With DFT (r2SCAN), we obtain for YZnGa in P63mc a crystal density of 6.21 g cm⁻³, an energy relative to competing phases of -44 meV/atom, a cohesive energy E$_{c}$ of 3.49 eV atom⁻¹ and a DOS(E$_{F}$) of 0.12 per eV per atom.